r²SCAN+rVV10 run on R-3m NaYS2(10-14) on Cmc21 SrBi2Ta2O9(100) finished: minimum atom–atom distance between film and substrate = 2.20 Å, dipole-induced potential shift at the interface = -1.55 eV